First-principles data

When zincblende boron antimonide is calculated with LDA, the polycrystalline shear modulus in the Voigt-Reuss-Hill approximation is 90.22 GPa, the polycrystalline Young's modulus (Hill) is 213.0 GPa, the C11 is 201.8 GPa, the C12 is 65.57 GPa and the C44 is 108.9 GPa.

When tetragonal Sc2Fe [I4/mcm] is calculated with PET-OMAD-S (machine-learned potential), the polycrystalline shear modulus in the Voigt-Reuss-Hill approximation is 21.64 GPa, the polycrystalline Young's modulus (Hill) is 59.97 GPa, the C11 is 127.6 GPa, the C12 is 73.49 GPa, the C13 is 60.43 GPa and the C33 is 144.9 GPa.

When HgAl2Te4 [I-4] is calculated with PET-MAD-S 1.6 (machine-learned potential), the polycrystalline shear modulus in the Voigt-Reuss-Hill approximation is 17.68 GPa, the polycrystalline Young's modulus (Hill) is 44.41 GPa, the C11 is 44.80 GPa, the C12 is 19.32 GPa, the C13 is 25.03 GPa and the C33 is 45.82 GPa.

When orthorhombic TaVN2 [Imm2] is calculated with SevenNet-0 (machine-learned potential), the polycrystalline shear modulus in the Voigt-Reuss-Hill approximation is 106.8 GPa, the polycrystalline Young's modulus (Hill) is 289.0 GPa, the Poisson's ratio (Hill) is 0.354, the longitudinal wave speed c_L in a polycrystal is 6.661 km s⁻¹, the transverse sound velocity v_t of the polycrystalline aggregate is 3.170 km s⁻¹ and the Debye characteristic temperature from elastic data is 490.2 K.

We ran PET-OMAD-S (machine-learned potential) on AlB2-type yttrium diboride and found that its polycrystalline shear modulus in the Voigt-Reuss-Hill approximation is 139.6 GPa, its polycrystalline Young's modulus (Hill) is 321.5 GPa, its C11 is 329.1 GPa, its C12 is 50.50 GPa, its C13 is 78.29 GPa and its C33 is 312.6 GPa.

We ran PET-OMAD-S (machine-learned potential) on hexagonal calcium selenide [P6_3/mmc] and found that its polycrystalline shear modulus in the Voigt-Reuss-Hill approximation is 10.20 GPa, its polycrystalline Young's modulus (Hill) is 28.12 GPa and its Poisson's ratio (Hill) is 0.379.

We ran PET-OMAD-S (machine-learned potential) on cubic Al4AsP3 [P-43m] and found that its polycrystalline shear modulus in the Voigt-Reuss-Hill approximation is 40.35 GPa, its polycrystalline Young's modulus (Hill) is 103.3 GPa, its highest Γ-point phonon frequency of the simulation cell is 419.4 1/cm, its mixing enthalpy with respect to F-43m AlAs and F-43m AlP is 4.045 meV atom⁻¹, its Poisson's ratio (Hill) is 0.281 and its Vickers hardness H_V from an empirical formula is 6.093 GPa.

We ran PET-OMAD-S (machine-learned potential) on B2 MgAu and found that its polycrystalline shear modulus in the Voigt-Reuss-Hill approximation is 31.75 GPa, its polycrystalline Young's modulus (Hill) is 84.76 GPa, its C11 is 104.0 GPa, its C12 is 76.36 GPa, its C44 is 54.80 GPa and its Poisson's ratio (Hill) is 0.335.

When rhombohedral calcium cyanamide [R-3m] is calculated with r2SCAN, the polycrystalline shear modulus in the Voigt-Reuss-Hill approximation is 19.98 GPa, the polycrystalline Young's modulus (Hill) is 55.13 GPa, the C11 is 105.7 GPa, the C12 is 38.60 GPa and the C13 is 57.31 GPa.

When TiPdGe [F-43m] is calculated with PET-OMat-S+D3(BJ) (machine-learned potential), the polycrystalline shear modulus in the Voigt-Reuss-Hill approximation is 55.27 GPa, the polycrystalline Young's modulus (Hill) is 148.0 GPa, the C11 is 200.0 GPa, the C12 is 130.1 GPa, the C44 is 75.17 GPa and the Poisson's ratio (Hill) is 0.339.

When rhombohedral Al2AsSb [R3m] (under an applied pressure of 2 GPa) is calculated with PBE, the polycrystalline shear modulus in the Voigt-Reuss-Hill approximation is 34.41 GPa, the polycrystalline Young's modulus (Hill) is 87.52 GPa, the C11 is 115.2 GPa, the C12 is 40.21 GPa and the C13 is 34.90 GPa.

We ran PET-OMAD-S (machine-learned potential) on orthorhombic distrontium germanide [Pnma] and found that its polycrystalline shear modulus in the Voigt-Reuss-Hill approximation is 21.03 GPa, its polycrystalline Young's modulus (Hill) is 50.41 GPa, its Poisson's ratio (Hill) is 0.199, its longitudinal wave speed c_L in a polycrystal is 3.628 km s⁻¹, its transverse sound velocity v_t of the polycrystalline aggregate is 2.225 km s⁻¹ and its Debye characteristic temperature from elastic data is 229.6 K.

When trigonal TiSi3C4 [P3m1] is calculated with PBE, the polycrystalline shear modulus in the Voigt-Reuss-Hill approximation is 97.05 GPa, the polycrystalline Young's modulus (Hill) is 249.7 GPa, the C11 is 403.5 GPa, the C12 is 101.8 GPa and the C13 is 76.10 GPa.

We ran PET-MAD-S 1.6 (machine-learned potential) on trigonal KTiS2 [P-3m1] and found that its polycrystalline shear modulus in the Voigt-Reuss-Hill approximation is 36.81 GPa, its polycrystalline Young's modulus (Hill) is 91.96 GPa, its C11 is 107.3 GPa, its C12 is 40.19 GPa, its C13 is 27.75 GPa and its C33 is 145.6 GPa.

When rhombohedral CdCS3 [R-3c] is calculated with SevenNet-l3i5 (machine-learned potential), the polycrystalline shear modulus in the Voigt-Reuss-Hill approximation is 8.24 GPa, the polycrystalline Young's modulus (Hill) is 23.37 GPa, the C11 is 71.71 GPa, the C12 is 50.07 GPa, the C13 is 36.76 GPa and the C33 is 50.31 GPa.

When tetragonal In2AsSb [P-4m2] is calculated with PBEsol+D3(BJ)+SOC (remark: doubtful), the polycrystalline shear modulus in the Voigt-Reuss-Hill approximation is 22.05 GPa, the polycrystalline Young's modulus (Hill) is 58.09 GPa, the C11 is 87.65 GPa, the C12 is 28.46 GPa, the C13 is 43.20 GPa and the C33 is 72.18 GPa.

We ran MACE-MPA-0+D3(BJ) (machine-learned potential) on rutile TiO2 [P42/mnm] and found that its polycrystalline shear modulus in the Voigt-Reuss-Hill approximation is 99.84 GPa, its polycrystalline Young's modulus (Hill) is 258.2 GPa, its relative energy E_rel (reference: P3121 structure) is -123.0 meV atom⁻¹ and its Poisson's ratio (Hill) is 0.293. As measured, it has a shear modulus of 111 GPa (rutile), a Young's modulus of 283 GPa (rutile, ceramic) and a Poisson's ratio of 0.29 (rutile, isotropic polycrystalline average).

We ran PBEsol on trigonal Sc2GaN3 [P-3m1] and found that its polycrystalline shear modulus in the Voigt-Reuss-Hill approximation is 118.2 GPa, its polycrystalline Young's modulus (Hill) is 300.1 GPa, its C11 is 424.1 GPa, its C12 is 132.5 GPa and its C13 is 102.2 GPa.

We ran LDA on zinc-blende BeSe [F-43m] (at 4 GPa) and found that its polycrystalline shear modulus in the Voigt-Reuss-Hill approximation is 59.21 GPa, its polycrystalline Young's modulus (Hill) is 148.1 GPa, its C11 is 154.2 GPa, its C12 is 71.37 GPa and its C44 is 75.28 GPa.

When rhombohedral GaAlN2 [R3m] is calculated with PBEsol, the polycrystalline shear modulus in the Voigt-Reuss-Hill approximation is 111.2 GPa, the polycrystalline Young's modulus (Hill) is 280.4 GPa, the C11 is 381.4 GPa, the C12 is 120.2 GPa and the C13 is 85.62 GPa.

We ran PBEsol on rocksalt barium sulfide [Fm-3m] (under an applied pressure of 1.5 GPa) and found that its polycrystalline shear modulus in the Voigt-Reuss-Hill approximation is 27.17 GPa, its polycrystalline Young's modulus (Hill) is 69.68 GPa, its C11 is 121.0 GPa, its C12 is 19.47 GPa and its C44 is 17.40 GPa.

We ran r2SCAN on rutile-type zirconia and found that its polycrystalline shear modulus in the Voigt-Reuss-Hill approximation is 98.65 GPa, its polycrystalline Young's modulus (Hill) is 256.4 GPa, its C11 is 259.9 GPa, its C12 is 184.4 GPa and its C13 is 150.0 GPa. In experiments on ZrO2 (monoclinic, P21/c), the shear modulus is 97 GPa (polycrystal, extrapolated to zero porosity). In experiments on ZrO2 (phase not stated), the Young's modulus is 190 GPa (298 K).

When D022 TiAl3 [I4/mmm] (at 6 GPa) is calculated with PET-OMAD-S (machine-learned potential), the polycrystalline shear modulus in the Voigt-Reuss-Hill approximation is 95.54 GPa, the polycrystalline Young's modulus (Hill) is 227.8 GPa, the C11 is 218.0 GPa, the C12 is 100.1 GPa, the C13 is 58.98 GPa and the C33 is 237.8 GPa. Experiment gives TiAl3 (I4/mmm) at ambient pressure a Young's modulus of 217 GPa. Experiment gives TiAl3 (tI8, I4/mmm) at ambient pressure a shear modulus of 93 GPa (polycrystal, average of single-crystal constants). Experiment gives TiAl3 (tetragonal, I4/mmm) at ambient pressure a C11 of 217.7 GPa (single crystal), a C12 of 57.7 GPa (single crystal), a C13 of 45.5 GPa (single crystal) and a C33 of 217.5 GPa (single crystal).

We ran PET-OMat-S (machine-learned potential) on IrCuAl2 [P4/mmm] and found that its polycrystalline shear modulus in the Voigt-Reuss-Hill approximation is 64.23 GPa, its polycrystalline Young's modulus (Hill) is 169.9 GPa, its C11 is 237.2 GPa, its C12 is 110.5 GPa, its C13 is 142.8 GPa and its C33 is 174.6 GPa.